Calculated properties

| formula | method | VGS(th) [V] | sheet carrier concentration in the channel [10¹²/cm²] |
|---|---|---|---|
| HKMG stack (TiN gate, 2.61 nm HfO₂ HK, 0.4 nm SiO₂ IL, contact plane containing 4 Ir, O plane containing 2 N) | drift-diffusion with the PBEsol/HSE06 barrier | 0.509 | 3.06 |